Computed values

Ca$_{6}$Ge$_{2}$O [Fm$\bar{3}$m, cubic]; r2SCAN (remark: has imaginary modes); electronic permittivity: 15.2; refractive index: 3.90; birefringence: 0.000; reflectance below the gap: 0.350; electronic polarisability: 43.1 Å³ per formula unit; highest polar longitudinal frequency: 382 cm-1
Na$_{4}$Mn$_{2}$O$_{5}$ [Fddd, orthorhombic]; HSE06; electronic permittivity: 3.53; refractive index: 1.88; birefringence: 0.317; reflectance below the gap: 0.093; electronic polarisability: 14.3 Å³ per formula unit
MgP [P42/mnm]; r2SCAN; electronic permittivity: 6.64; ionic permittivity: 2.83; refractive index: 2.58; birefringence: 0.065; reflectance below the gap: 0.194; electronic polarisability: 7.03 Å³ per formula unit
sarcopside-type nickel(II) phosphate [P2$_{1}$/c, monoclinic]; r2SCAN+U and HSE06; electronic permittivity: 3.16; ionic permittivity: 3.18; refractive index: 1.78; birefringence: 0.090; reflectance below the gap: 0.078; electronic polarisability: 13.9 Å³ per formula unit
Li$_{2}$CdGeO$_{4}$ [Pmn2$_{1}$, orthorhombic]; r2SCAN; electronic permittivity: 3.29; ionic permittivity: 3.91; refractive index: 1.81; birefringence: 0.075; reflectance below the gap: 0.084; electronic polarisability: 9.60 Å³ per formula unit
Ba3GeO5 [R3m]; r2SCAN (remark: has imaginary modes); electronic permittivity: 3.37; refractive index: 1.84; birefringence: 0.013; reflectance below the gap: 0.087; electronic polarisability: 18.5 Å³ per formula unit; highest polar longitudinal frequency: 763 cm-1; vs expt.: Ba3GeO5 (tetragonal): refractive index 1.9 (at 589 nm, least principal value)
Ba$_{2}$La$_{2}$MnW$_{2}$O$_{12}$ [R$\bar{3}$m, rhombohedral]; r2SCAN+U and HSE06 (remark: has imaginary modes); electronic permittivity: 4.54; refractive index: 2.13; birefringence: 0.105; reflectance below the gap: 0.131; electronic polarisability: 33.4 Å³ per formula unit; highest polar longitudinal frequency: 851 cm-1
BiMn$_{2}$O$_{2}$(AsO$_{4}$) [Pnma, orthorhombic]; r2SCAN+U and HSE06 (remark: has imaginary modes); electronic permittivity: 3.76; refractive index: 1.94; birefringence: 0.121; reflectance below the gap: 0.102; electronic polarisability: 16.0 Å³ per formula unit; highest polar longitudinal frequency: 901 cm-1
Cs$_{3}$MnBr$_{5}$ [I4/mcm, tetragonal]; r2SCAN+U+rVV10 and HSE06; electronic permittivity: 2.82; ionic permittivity: 3.06; refractive index: 1.68; birefringence: 0.005; reflectance below the gap: 0.064; electronic polarisability: 31.1 Å³ per formula unit
In$_{2}$Ti$_{2}$O$_{7}$ [C2/m, monoclinic]; r2SCAN; electronic permittivity: 4.18; ionic permittivity: 9.08; refractive index: 2.04; birefringence: 0.093; reflectance below the gap: 0.118; electronic polarisability: 18.5 Å³ per formula unit
Ba7Cl2F12 [P-6]; HSE06; electronic permittivity: 2.50; refractive index: 1.58; birefringence: 0.005; reflectance below the gap: 0.051; electronic polarisability: 32.5 Å³ per formula unit
Mg30ZnNiO32 [P4/mmm]; r2SCAN+U and HSE06; electronic permittivity: 3.06; ionic permittivity: 6.96; refractive index: 1.75; birefringence: 0.000; reflectance below the gap: 0.074; electronic polarisability: 57.8 Å³ per formula unit
Na4P2Se6 [Cmce]; r2SCAN and r2SCAN+rVV10 (remark: has imaginary modes); electronic permittivity: 4.86; ionic permittivity: 3.14; refractive index: 2.20; birefringence: 0.117; reflectance below the gap: 0.141; electronic polarisability: 41.1 Å³ per formula unit
MnCrTi(PO$_{4}$)$_{3}$ [R3c, rhombohedral]; r2SCAN+U and HSE06; electronic permittivity: 3.22; ionic permittivity: 6.88; refractive index: 1.79; birefringence: 0.028; reflectance below the gap: 0.081; electronic polarisability: 22.3 Å³ per formula unit
Ba$_{2}$MnSe$_{3}$ [Pnma, orthorhombic]; r2SCAN+rVV10 and HSE06; electronic permittivity: 5.31; ionic permittivity: 5.74; refractive index: 2.31; birefringence: 0.030; reflectance below the gap: 0.156; electronic polarisability: 25.4 Å³ per formula unit
BaGe$_{7}$P$_{12}$ [R$\bar{3}$, rhombohedral]; r2SCAN; electronic permittivity: 11.4; ionic permittivity: 4.59; refractive index: 3.37; birefringence: 0.257; reflectance below the gap: 0.294; electronic polarisability: 80.9 Å³ per formula unit
Zr$_{2}$AtCl$_{5}$ [Amm2, orthorhombic]; r2SCAN shifted to the HSE06 gap+SOC; electronic permittivity: 10.7; birefringence at long wavelengths: 2.967; birefringence at 589 nm: 1.207; onset of direct absorption at 1 per μm: 0.88 eV
La4SiO8 [Pnma]; HSE06; electronic permittivity: 3.69; refractive index: 1.92; birefringence: 0.047; reflectance below the gap: 0.099; electronic polarisability: 22.7 Å³ per formula unit
Zn2ScSbO6 [R3]; r2SCANh; electronic permittivity: 4.00; lowest optical vibration at Γ: 105 cm⁻¹; highest vibration at Γ, with the longitudinal shift: 750 cm⁻¹
fergusonite LaNbO4 [C2/c]; r2SCAN; electronic permittivity: 4.41; ionic permittivity: 19.3; refractive index: 2.10; birefringence: 0.093; reflectance below the gap: 0.126; electronic polarisability: 10.7 Å³ per formula unit; vs expt.: refractive index 2.187 (fergusonite, single crystal, greatest principal value)
LiSr3TaO6 [R-3c]; HSE06; electronic permittivity: 3.52; refractive index: 1.88; birefringence: 0.024; reflectance below the gap: 0.093; electronic polarisability: 16.9 Å³ per formula unit
Mg$_{3}$Se$_{2}$S [Cc, monoclinic]; r2SCAN and r2SCAN+rVV10; electronic permittivity: 4.10; ionic permittivity: 2.41; refractive index: 2.02; birefringence: 0.001; reflectance below the gap: 0.115; electronic polarisability: 18.0 Å³ per formula unit
AgPO3 [P21/c]; HSE06; electronic permittivity: 2.96; refractive index: 1.72; birefringence: 0.044; reflectance below the gap: 0.070; electronic polarisability: 6.24 Å³ per formula unit
MgAlON [Pca2$_{1}$, orthorhombic]; HSE06; electronic permittivity: 3.41; refractive index: 1.85; birefringence: 0.064; reflectance below the gap: 0.088; electronic polarisability: 4.73 Å³ per formula unit
Hf2TeO6 [P21/c]; r2SCAN; electronic permittivity: 4.78
K$_{2}$V$_{3}$O$_{8}$ [P4bm, tetragonal]; r2SCAN+U and HSE06; electronic permittivity: 3.15; ionic permittivity: 5.61; refractive index: 1.77; birefringence: 0.215; reflectance below the gap: 0.078; electronic polarisability: 20.7 Å³ per formula unit
trigonal Se [P3221]; revPBE (remark: it relaxed far from the starting structure); electronic permittivity: 3.13; vs expt.: electronic permittivity 13.3 (along c, 298 K, crystalline)
β-GaO(OH) [Pmn21]; r2SCAN; electronic permittivity: 3.64; ionic permittivity: 8.23; refractive index: 1.91; birefringence: 0.014; reflectance below the gap: 0.098; electronic polarisability: 3.53 Å³ per formula unit; vs expt.: GaO(OH) (orthorhombic, Pnma): refractive index 1.84
Sr$_{4}$MgSi$_{2}$N$_{6}$ [Fddd, orthorhombic]; r2SCAN; electronic permittivity: 4.73; ionic permittivity: 13.2; refractive index: 2.18; birefringence: 0.036; reflectance below the gap: 0.137; electronic polarisability: 26.5 Å³ per formula unit
CuAuGa$_{2}$Te$_{4}$ [I$\bar{4}$, tetragonal]; r2SCAN and r2SCAN+rVV10; electronic permittivity: 13.4; ionic permittivity: 2.36; refractive index: 3.66; birefringence: 0.008; reflectance below the gap: 0.326; electronic polarisability: 43.4 Å³ per formula unit
orthorhombic lanthanum gallate [Pnma, orthorhombic]; r2SCAN; electronic permittivity: 4.63; ionic permittivity: 22.4; refractive index: 2.15; birefringence: 0.035; reflectance below the gap: 0.134; electronic polarisability: 7.73 Å³ per formula unit
Cr$_{2}$ZrO$_{8}$ [Pmn2$_{1}$, orthorhombic]; r2SCAN; electronic permittivity: 3.72; ionic permittivity: 10.4; refractive index: 1.93; birefringence: 0.125; reflectance below the gap: 0.100; electronic polarisability: 21.6 Å³ per formula unit